Simulation summary

Crystal, Symmetry, Method, Lowest optical-branch frequency at the BZ center (negative for an imaginary mode) [cm^-1], Direction-averaged optical dielectric constant, Long-wavelength refractive index n_∞ averaged over polarisation directions
Mg2Sr3BaSb4, Cm, r²SCAN, 55.69, 8.357, 2.891